First-principles data

When In2PBi (I-42d) is calculated with HISS (remark: doubtful: the k-mesh, or the interpolation on it, may be too coarse), the unit cell volume (Z = 4) is 487.3 Å³.
When Cr8B (P-4m2) is calculated with r²SCAN, the unit cell volume (Z = 8) is 853.9 Å³.
We ran LDA on InSbTe2 (P4/mmm) and found that its unit cell volume is 119.6 Å³ and its number of formula units Z is 1.
We ran LDA on CuPdBr6 (C2/m) and found that its unit cell volume (16 atoms) is 382.6 Å³.
When Zr3TiC2Sn2 (P3m1) is calculated with HISS+SOC, the unit cell volume is 135.4 Å³, the number of formula units Z is 1 and the volume per atom is 16.93 Å³.
We ran r2SCAN+rVV10 on SnK2Cl2F2 (Pnma) and found that its unit cell volume is 670.6 Å³ and its number of formula units Z is 4.
When B2S2O9 (C2) is calculated with rVV10, the unit cell volume is 281.5 Å³, the number of formula units Z is 2 and the volume per atom is 10.83 Å³.
We ran r2SCAN+SOC on In2GaNSb2 (P3m1) and found that its unit cell volume (6 atoms) is 156.0 Å³ and its volume per atom is 25.99 Å³.